Computed values

According to DFT (r2SCAN), BaLa2F8 [No. 12] has a strongest infrared line of 241 cm-1, a strongest infrared line's intensity of 837 km/mol, a total infrared intensity of 3228 km/mol and a highest polar longitudinal frequency of 462 cm-1. At the hybrid DFT (HSE06) level, AgV6O15 [No. 2] shows a sizes of the largest moments within atomic spheres (V) of 0.29 μB. At the DFT (r2SCAN) level, Y3Rh2Zn9 [No. 71] shows an elastic constant (C11) of 165 GPa, an elastic constant (C12) of 52.7 GPa, an elastic constant (C13) of 85.0 GPa, an elastic constant (C22) of 131 GPa, an elastic constant (C23) of 86.9 GPa and an elastic constant (C33) of 132 GPa. At the DFT (r2SCAN) level, ThPaN3 [No. 62] shows an energy of formation of -1.89 eV/atom. At the DFT (r2SCAN) level, Ba6Ag5 [No. 71] shows a computed band gap of 0.00 eV. According to DFT (r2SCAN), Rh2Zn5 [No. 166] has a plasma frequency of 5.64 eV, a rms Fermi velocity of 9.04 ×10⁵ m/s, a resistivity times mean free path of 14.1 ×10⁻¹⁶ Ω m², a lowest plasma frequency of 4.57 eV, a highest plasma frequency of 6.10 eV and a resistivity times mean free path along best axis of 12.3 ×10⁻¹⁶ Ω m². At the r2SCAN+rVV10 level, melt-quenched amorphous (HfO2)0.496(Al2O3)0.226(Y2O3)0.18(Ta2O5)0.098 (remark: a learned potential made the glass) shows a harmonic heat capacity (500 K) of 0.436 J/(g K) and a harmonic heat capacity (600 K) of 0.452 J/(g K). At the DFT (r2SCAN) level, HfCoSi [No. 129] shows a width of hyperbolic range of 0.00 eV and a mean interband ε2 from 800 to 2500 nm of 28. At the r2SCAN+rVV10 with HSE06 band edges level, Se on Cl's site in Be2Te7Cl6 [Pnnm] (site 8h at 0.14 0.15 0.15, in equilibrium with the phases into which the crystal would decompose) shows a formation energy with Fermi level at valence band top (charge +1) of 0.76 eV, a formation energy with Fermi level at valence band top (charge 0) of 1.18 eV and a formation energy with Fermi level at valence band top (charge -1) of 1.71 eV. According to DFT (r2SCAN), K3Cu3Th2S7 [No. 63] has a field gradient Vzz (Th) of 14.9 ×10²¹ V/m², a field gradient's asymmetry (Th) of 0.50, a quadrupole coupling size (Th) of 1117 MHz and a highest NQR line (Th) of 321 MHz. At the hybrid DFT (HSE06) level, MgZnTe2 [P-4m2] shows a computed least direct gap of 2.55 eV. At the DFT (r2SCAN) level, Fe5Ir3 [No. 65] shows a shear modulus of 114 GPa and a Young's modulus of 295 GPa. According to DFT (r2SCAN), La2MgSn [No. 225] has a colour CIELAB (L*) of 78, a colour CIELAB (a*) of 1, a colour CIELAB (b*) of -5 and a colour CIELAB (C*) of 5. At the r2SCAN+rVV10 level, Cu2MnGaTe4 [No. 121] shows an elastic constant (C11) of 66.5 GPa, an elastic constant (C12) of 50.2 GPa, an elastic constant (C13) of 47.2 GPa, an elastic constant (C33) of 66.4 GPa, an elastic constant (C44) of 19.6 GPa and an elastic constant (C66) of 22.0 GPa. According to DD-RSH-CAM, a platinum dopant on a gallium site in zinc-blende gallium monoarsenide has a zero phonon line (hole capture at charge -1) of 0.79 eV, a relaxation energy (hole capture at charge -1) of 0.21 eV, a mean phonon energy (hole capture at charge -1) of 21 meV, a lower bound on the Huang Rhys factor (hole capture at charge -1) of 9.8, a classical barrier to nonradiative capture (hole capture at charge -1) of 0.42 eV and an emission peak if radiative (hole capture at charge -1) of 0.59 eV. According to PET-MAD-S 1.6 (machine-learned potential), CaPdCuZn [R3m] has an elastic constant C44 of 19.00 GPa, a Poisson's ratio (Hill average) of 0.299, a longitudinal speed of sound in a polycrystal of 3.997 km/s, a transverse speed of sound in a polycrystal of 2.141 km/s and an elastic Debye temperature of 265.1 K.